CuNiF5 (space group P-1) by r²SCAN+U -> elastic constant (C44) 49.9 GPa, elastic constant (C55) 33.2 GPa, elastic constant (C66) 26.4 GPa, elastic constant (C14) 12.9 GPa, elastic constant (C15) -16.9 GPa, elastic constant (C16) -8.7 GPa
intermetallic In2NiAu3Sn3 (space group P3m1) by r²SCAN+rVV10 -> energy of formation -0.07 eV/atom
tetragonal zinc fluoride (100)/rhombohedral Y6WO12 (01-12) by r²SCAN+rVV10 -> work of separation 1.63 J/m², shortest distance across 1.85 Å, interface dipole 1.82 eV
intermetallic Rh6CuZn5 (space group Immm) by DFT-r2SCAN -> volume 13.2 Å³/atom
intermetallic PdAg2Zn4 (space group P2/m) by DFT-r2SCAN -> interband ε2 (0.5 eV) 102, interband ε2 (0.75 eV) 65, interband ε2 (1 eV) 37, interband ε2 (1.25 eV) 23, interband ε2 (1.5 eV) 16, interband ε2 (2 eV) 11
palladium cobalt nickel antimonide (Pd2CoNiSb8) (space group P-1), +1.5% biaxial strain in the (001) plane by r²SCAN+rVV10 -> volume 21.8 Å³/atom
BaCu(CO3)F2 (space group Pbcm), at 300 K by DFT-r2SCAN -> lattice thermal conductivity 1.6 W/(m K), isotopically pure lattice thermal conductivity 1.6 W/(m K), lattice thermal conductivity in 100 nm grains 1.3 W/(m K), lattice thermal diffusivity 0.65 mm²/s, isochoric heat capacity 2.43 MJ/(m³ K), heat capacity weighted anharmonic linewidth percent of frequency 4.2
mitrofanovite Pt3Te4 by r²SCAN+rVV10 -> nearest neighbours (Pt–Te) 2.61 Å
lanthanum zirconium niobium nitride (LaZrNbN3) (space group P21/m) by DFT-r2SCAN -> field gradient Vzz (La) -9.10 ×10²¹ V/m², field gradient's asymmetry (La) 0.39, quadrupole coupling size (La) 45.3 MHz, highest NQR line (La) 9.57 MHz, field gradient Vzz (Zr) -4.61 ×10²¹ V/m², field gradient's asymmetry (Zr) 0.46
scandium aluminum nitride (ScAlN2), (001)-oriented film, about 8 Å thick ({100} on the underlying cubic axes), with Ga for the outermost Sc by DFT-PBEsol -> ionization energy 4.89 eV
intermetallic MgZrPdIn (space group F-43m) by DFT-r2SCAN -> bulk modulus 103 GPa
Na2LaScSeS3 (space group Pm) by MACE-MPA-0 (machine-learned potential) -> volume 24.1 Å³/atom
mercury phosphide (HgP2) (space group P21/c) by DFT-HSE06 -> computed least direct gap 0.84 eV, computed band gap with spin-orbit coupling 0.71 eV, computed least direct gap with spin-orbit coupling 0.85 eV
intermetallic Zr2VFe3 (space group R-3m), platinum-on-iron substitution (Pt_Fe), 1 in 12 by DFT-r2SCAN (remark: doubtful) -> density of states within about 0.4 eV of the Fermi level 0.888 states/eV per atom, spin polarisation near the Fermi level -3.03 %, net spin moment of the cell 11.99 μB, largest spin moment on one atom 2.041 μB
ruthenium iron silicide (Ru2FeSi) (space group Fm-3m) by DFT-PBEsol -> electron phonon coupling lambda (carriers by spin, minority) 0.13, transport electron phonon coupling (carriers by spin, minority) 0.14
CsYbInTe3 (space group Cmcm) by r²SCAN+rVV10 -> field gradient Vzz (Cs) 1.84 ×10²¹ V/m², field gradient's asymmetry (Cs) 0.95, quadrupole coupling size (Cs) 0.153 MHz, highest NQR line (Cs) 0.030 MHz, field gradient Vzz (In) -8.03 ×10²¹ V/m², field gradient's asymmetry (In) 0.75